amorphous germanium-arsenic-tellurium (24 at.% Ge, 20 at.% As and 56 at.% Te) by r²SCAN+rVV10 (remark: a learned potential made the glass) => electronic dielectric constant 15.6, static dielectric constant 24.0
amorphous antimony-selenium (45 at.% Sb and 55 at.% Se) by r²SCAN+rVV10 (remark: a learned potential made the glass) => electronic dielectric constant 11.5, static dielectric constant 28.6
a-IGTO (Ga:In:Sn = 36:33:31) by r²SCAN+rVV10 (remark: a learned potential made the glass) => electronic dielectric constant 4.11, static dielectric constant 14.4
amorphous germanium-tellurium-selenium (31 at.% Ge, 6 at.% Te and 63 at.% Se) by r²SCAN+rVV10 (remark: a learned potential made the glass) => electronic dielectric constant 6.56, static dielectric constant 9.92
amorphous arsenic-selenium (23 at.% As and 77 at.% Se) by r²SCAN+rVV10 (remark: a learned potential made the glass) => electronic dielectric constant 7.90, static dielectric constant 9.88
a-B19.7P8.3Al6.8Li3O62.1 by r²SCAN+rVV10 (remark: a learned potential made the glass) => electronic dielectric constant 2.27, static dielectric constant 4.54
a-Al23.8Mg21.1O51.2N3.9 by r²SCAN+rVV10 (remark: a learned potential made the glass) => electronic dielectric constant 2.88, static dielectric constant 9.27
amorphous germanium-silicon-tellurium (17 at.% Ge, 41 at.% Si and 42 at.% Te) by r²SCAN+rVV10 (remark: a learned potential made the glass) => electronic dielectric constant 12.9, static dielectric constant 16.9
a-B21.3Si18.1O45.4N15.1 by r²SCAN+rVV10 (remark: a learned potential made the glass) => electronic dielectric constant 2.48, static dielectric constant 4.30
a-Si26B13Al2.9O22N36 by r²SCAN+rVV10 (remark: a learned potential made the glass) => electronic dielectric constant 3.20, static dielectric constant 6.21
amorphous Ge34Te37Se29 by r²SCAN+rVV10 (remark: a learned potential made the glass) => electronic dielectric constant 11.9, static dielectric constant 19.5
a-Si24.1P5.3B3.6O66.9 by r²SCAN+rVV10 (remark: a learned potential made the glass) => electronic dielectric constant 2.16, static dielectric constant 3.93
a-Si3Te5S2 by r²SCAN+rVV10 (remark: a learned potential made the glass) => electronic dielectric constant 7.02, static dielectric constant 9.85
amorphous In49Ga19Sn18Zn14 oxide by r²SCAN+rVV10 (remark: a learned potential made the glass) => electronic dielectric constant 4.27, static dielectric constant 17.5
amorphous Si61K30Mg9 oxide by r²SCAN+rVV10 (remark: a learned potential made the glass; the cells have voids) => electronic dielectric constant 2.21, static dielectric constant 6.12
a-La19.8Hf16.8O63.4 by r²SCAN+rVV10 (remark: a learned potential made the glass) => electronic dielectric constant 4.22, static dielectric constant 23.5
a-Ta13.8Ba10.7Ti5.9Ge4.2O65.4 by r²SCAN+rVV10 (remark: a learned potential made the glass) => electronic dielectric constant 3.77, static dielectric constant 16.7
amorphous Bi13Al8Te79 oxide by r²SCAN+rVV10 (remark: a learned potential made the glass) => electronic dielectric constant 4.54, static dielectric constant 27.1
an amorphous solid of 24.7% Li2O, 75.3% B2O3 by moles by r²SCAN+rVV10 (remark: a learned potential made the glass) => electronic dielectric constant 2.37, static dielectric constant 5.53
amorphous silicon-selenium (34 at.% Si and 66 at.% Se) by r²SCAN+rVV10 (remark: a learned potential made the glass) => electronic dielectric constant 4.57, static dielectric constant 6.02
amorphous silicon-selenium (12 at.% Si and 88 at.% Se) by r²SCAN+rVV10 (remark: a learned potential made the glass) => electronic dielectric constant 6.27, static dielectric constant 7.73
a-Si21.5B16.9O48N13.6 by r²SCAN+rVV10 (remark: a learned potential made the glass) => electronic dielectric constant 2.43, static dielectric constant 4.24
a-Ge3SbSe6 by r²SCAN+rVV10 (remark: a learned potential made the glass) => electronic dielectric constant 8.79, static dielectric constant 15.9
amorphous As32Se68 by r²SCAN+rVV10 (remark: a learned potential made the glass) => electronic dielectric constant 8.20, static dielectric constant 11.3